Calculated properties

Q: What does rigid-ion Morse (force field) give for lithium niobate-type magnesium titanate?
A: The shear modulus (Hill average) is 103.7 GPa, the Young's modulus (Hill average) is 264.2 GPa, the elastic constant C11 is 344.7 GPa, the elastic constant C12 is 127.0 GPa, the elastic constant C13 is 119.3 GPa and the elastic constant C33 is 333.0 GPa.

Q: What does DFT-PBEsol give for tetragonal Hg2 S1 Te2 Zn1 (No. 119)?
A: The shear modulus (Hill average) is 16.68 GPa, the Young's modulus (Hill average) is 44.98 GPa, the elastic constant C11 is 78.00 GPa, the elastic constant C12 is 28.45 GPa, the elastic constant C13 is 42.42 GPa and the elastic constant C33 is 63.36 GPa.

Task: estimate the MACE-MPA-0 (machine-learned potential) result for SrPbTeO6 (P312).
Answer: shear modulus (Hill average) 37.75 GPa, Young's modulus (Hill average) 97.71 GPa, elastic constant C11 179.5 GPa, elastic constant C12 96.74 GPa, elastic constant C13 34.72 GPa and elastic constant C33 91.12 GPa

Task: estimate the PET-OMat-S+D3(BJ) (machine-learned potential) result for cubic Ge1 Li1 Os1 Ta1 (No. 216).
Answer: shear modulus (Hill average) 94.02 GPa, Young's modulus (Hill average) 243.7 GPa, elastic constant C11 270.9 GPa, elastic constant C12 163.1 GPa, elastic constant C44 136.5 GPa and Poisson's ratio (Hill average) 0.296

Task: estimate the EAM (force field) result for hexagonal Al1 Ta1 Zr1 (No. 194).
Answer: shear modulus (Hill average) 21.50 GPa, Young's modulus (Hill average) 60.61 GPa, elastic constant C11 162.0 GPa, elastic constant C12 108.1 GPa, elastic constant C13 68.52 GPa and elastic constant C33 187.4 GPa

Task: estimate the vdW-DF3-opt1 result for tetragonal Cu₃PSe₄ (copper selenophosphate) (No. 121).
Answer: shear modulus (Hill average) 27.36 GPa, Young's modulus (Hill average) 73.13 GPa, elastic constant C11 98.37 GPa, elastic constant C12 61.81 GPa, elastic constant C13 64.11 GPa and elastic constant C33 93.67 GPa

Q: What does PET-OMat-S (machine-learned potential) give for cubic Ga12 V1 (No. 204)?
A: The shear modulus (Hill average) is 16.20 GPa, the Young's modulus (Hill average) is 44.38 GPa, the elastic constant C11 is 73.91 GPa, the elastic constant C12 is 48.14 GPa, the elastic constant C44 is 18.88 GPa and the Poisson's ratio (Hill average) is 0.370.

Task: estimate the DFT-PBEsol result for monoclinic Au1 Br2 Cl1 K4 (No. 10).
Answer: shear modulus (Hill average) 7.75 GPa, Young's modulus (Hill average) 19.89 GPa, highest zone-centre vibration of the computed cell 147.8 cm⁻¹, Poisson's ratio (Hill average) 0.282, longitudinal speed of sound in a polycrystal 2.776 km/s and transverse speed of sound in a polycrystal 1.529 km/s

Q: What does optPBE-vdW give for orthorhombic Al2 Pt1 Ru2 Ti1 (No. 65)?
A: The shear modulus (Hill average) is 103.8 GPa, the Young's modulus (Hill average) is 265.7 GPa, the Poisson's ratio (Hill average) is 0.280, the longitudinal speed of sound in a polycrystal is 5.927 km/s, the transverse speed of sound in a polycrystal is 3.278 km/s and the elastic Debye temperature is 448.0 K.

Q: What does PET-OMat-S (machine-learned potential) give for V8Ru3Pd (P4/mmm)?
A: The shear modulus (Hill average) is 80.37 GPa, the Young's modulus (Hill average) is 213.2 GPa, the elastic constant C11 is 322.6 GPa, the elastic constant C12 is 163.4 GPa, the elastic constant C13 is 143.1 GPa and the elastic constant C33 is 297.1 GPa.

Task: estimate the MACE-MPA-0 (machine-learned potential) result for cubic Cu1 Mg1 Pd1 Zn1 (No. 216).
Answer: shear modulus (Hill average) 24.10 GPa, Young's modulus (Hill average) 66.54 GPa, elastic constant C11 99.18 GPa, elastic constant C12 89.57 GPa, elastic constant C44 59.28 GPa and Poisson's ratio (Hill average) 0.381

Task: estimate the SevenNet-0+D3(BJ) (machine-learned potential) result for orthorhombic Cl1 Se1 Y1 (No. 59).
Answer: shear modulus (Hill average) 10.30 GPa, Young's modulus (Hill average) 27.56 GPa and Poisson's ratio (Hill average) 0.337

Task: estimate the PET-MAD-S 1.6 (machine-learned potential) result for tetragonal ordered SrGa₁.₅Al₂.₅ (No. 115).
Answer: shear modulus (Hill average) 30.99 GPa, Young's modulus (Hill average) 78.05 GPa, elastic constant C11 82.64 GPa, elastic constant C12 36.13 GPa, elastic constant C13 35.98 GPa and elastic constant C33 108.9 GPa

Task: estimate the PET-MAD-S 1.6 (machine-learned potential) result for orthorhombic Sr₂SiO₄ (strontium orthosilicate) (No. 70).
Answer: shear modulus (Hill average) 33.72 GPa, Young's modulus (Hill average) 90.20 GPa, Poisson's ratio (Hill average) 0.337, longitudinal speed of sound in a polycrystal 5.720 km/s, transverse speed of sound in a polycrystal 2.834 km/s and elastic Debye temperature 383.1 K

Q: What does DFT-PBEsol give for CuHg2GaTeS3 (Cm)?
A: The shear modulus (Hill average) is 21.17 GPa, the Young's modulus (Hill average) is 57.13 GPa, the highest zone-centre vibration of the computed cell is 316.8 cm⁻¹, the energy of mixing from CuHg2GaTe4 and CuHg2GaS4 in the I-42m structure is 22.73 meV/atom, the Poisson's ratio (Hill average) is 0.349 and the longitudinal speed of sound in a polycrystal is 3.699 km/s.

Q: What does DFT-PBEsol give for orthorhombic ordered Ga₀.₈Al₀.₂As₀.₄Sb₀.₆ (No. 44)?
A: The shear modulus (Hill average) is 34.25 GPa, the Young's modulus (Hill average) is 85.78 GPa, the Poisson's ratio (Hill average) is 0.252, the Vickers hardness (empirical estimate) is 5.172 GPa, the longitudinal speed of sound in a polycrystal is 4.452 km/s and the transverse speed of sound in a polycrystal is 2.563 km/s.

Task: estimate the DFT-PBEsol result for cubic Al1 Ir1 Mg1 Ti1 (No. 216).
Answer: shear modulus (Hill average) 76.73 GPa, Young's modulus (Hill average) 198.4 GPa, elastic constant C11 209.8 GPa, elastic constant C12 134.2 GPa and elastic constant C44 122.8 GPa

Q: What does MACE-MPA-0+D3(BJ) (machine-learned potential) give for monoclinic ordered LuAl₀.₅In₀.₅O₃ (No. 14)?
A: The shear modulus (Hill average) is 84.94 GPa, the Young's modulus (Hill average) is 221.2 GPa, the Poisson's ratio (Hill average) is 0.302, the longitudinal speed of sound in a polycrystal is 5.859 km/s, the transverse speed of sound in a polycrystal is 3.119 km/s and the elastic Debye temperature is 464.0 K.

Task: estimate the EAM (force field) result for W2Mo8AlNi (P-1).
Answer: shear modulus (Hill average) 102.3 GPa, Young's modulus (Hill average) 265.7 GPa, highest zone-centre vibration of the computed cell 317.7 cm⁻¹, energy of mixing from WMo4Al and WMo4Ni in the C2/m structure 0.979 meV/atom, Poisson's ratio (Hill average) 0.299 and longitudinal speed of sound in a polycrystal 5.735 km/s

Q: What does DFT-PBEsol give for rhombohedral ordered Zn₀.₂Cd₀.₈S₀.₄Te₀.₆ (No. 160)?
A: The shear modulus (Hill average) is 16.25 GPa, the Young's modulus (Hill average) is 43.87 GPa, the elastic constant C11 is 74.10 GPa, the elastic constant C12 is 36.46 GPa, the elastic constant C13 is 33.33 GPa and the elastic constant C33 is 84.21 GPa.